compound & space group & method & conventional cell volume [Å³] & number of atoms in the cell \\
\hline
SbAsS$_{3}$ & No. 62 & r²SCAN+rVV10 & 466.4 & 20 \\